GaAl$_2$AsSb$_2$ [Cm, No. 8] by DFT-LDA -> conventional cell volume 313.0 Å³, number of atoms in the cell 12
CsKCaBrI$_3$ [Imm2, No. 44] by HISS -> volume of the unit cell 649.8 Å³, number of formula units Z 2, volume per atom 46.42 Å³
Ca$_3$In$_2$Ga intermetallic [Cmmm, No. 65] by GGA-PBEsol -> volume of the unit cell 312.8 Å³, number of atoms in the cell 12
Cd3BeSe4 [P-43m] by r2SCAN+rVV10 -> conventional cell volume (8 atoms) 200.9 Å³
β-FeSe [P4/nmm] by B3LYP -> cell volume 170.4 Å³, number of atoms in the cell 4
hafnium nitride (Hf$_4$N$_3$) [R3m, No. 160] by GGA-PBE -> cell volume (hexagonal axes, Z = 3) 281.3 Å³
potassium cobalt oxide (K$_4$Co$_7$O$_{16}$) [P2$_1$, No. 4] by GGA-PBEsol -> cell volume V 664.9 Å³, number of formula units Z 2
H$_5$NI$_2$ [Imm2, No. 44] by PET-MAD-S 1.6+D3(BJ) (machine-learned potential) -> unit-cell volume (16 atoms) 309.2 Å³
MgCo3O4 [Pm] by PET-OMat-S (machine-learned potential) -> unit cell volume (Z = 1) 98.36 Å³, volume per atom 12.30 Å³
PdCu$_2$Zn intermetallic [I$\bar{4}$m2, No. 119] by r²SCAN -> cell volume V (8 atoms) 102.3 Å³
hafnium niobium platinum silicide (HfNbPt$_2$Si$_2$) [Pmn2$_1$, No. 31] by PET-MAD-S 1.6 (machine-learned potential) -> unit cell volume 186.7 Å³, number of atoms in the cell 12
HfSn3S6Se2 [C2/m] by rev-vdW-DF2 -> volume of the conventional unit cell (24 atoms) 594.4 Å³
Cd$_6$Si$_2$NF [Fm$\bar{3}$m, No. 225] by r²SCAN -> volume of the conventional unit cell 775.6 Å³, number of atoms in the cell 40
Y$_3$Mg$_3$Co$_4$ intermetallic [Cmmm, No. 65] by r²SCAN -> unit cell volume 402.6 Å³, number of formula units Z 2
chromium vanadium oxide (Cr$_5$VO$_{10}$) [P1, No. 1] by r2SCAN+U -> unit cell volume 159.4 Å³, number of atoms in the cell 16
yttrium silver selenide (YAgSe$_2$) [P$\bar{4}$2$_1$m, No. 113] by PET-MAD-S 1.6 (machine-learned potential) -> volume of the unit cell (8 atoms) 196.5 Å³
rock-salt BaS [Fm$\bar{3}$m, No. 225] by GGA-PBEsol -> cell volume V (Z = 4) 255.0 Å³
lanthanum iridium germanide (LaIr$_3$Ge$_2$) [P6/mmm, No. 191] by GGA-PBEsol -> cell volume V 104.5 Å³, number of atoms in the cell 6
RuRh$_2$Ga$_3$ intermetallic [P4/mmm, No. 123] by MACE-MPA-0 (machine-learned potential) -> cell volume 83.81 Å³, number of atoms in the cell 6
Ta$_5$V$_2$ intermetallic [I4/mmm, No. 139] by GGA-PBEsol -> unit cell volume (Z = 2) 229.7 Å³
Sn$_3$Bi$_2$ intermetallic [P$\bar{3}$m1, No. 164] by GGA-PBE -> unit cell volume 169.9 Å³, number of atoms in the cell 5, volume per atom 33.97 Å³
CuCd intermetallic [Pm$\bar{3}$m, No. 221] by PET-OMat-S (machine-learned potential) -> unit cell volume (2 atoms) 32.58 Å³
scandium aluminum nitride (Sc$_2$AlN$_3$) [Immm, No. 71] by GGA-PBE -> volume of the unit cell (12 atoms) 127.3 Å³
Mg2PtGa3 [Cmcm] by r²SCAN -> unit-cell volume 403.9 Å³, number of atoms in the cell 24, volume per atom 16.83 Å³